Calculated properties

| formula | space group | theory | unit cell volume (8 atoms) [Å³] | volume per atom [Å³] |
|---|---|---|---|---|
| A15 V3Pd | Pm-3n | r2SCAN+SOC | 109.3 | 13.66 |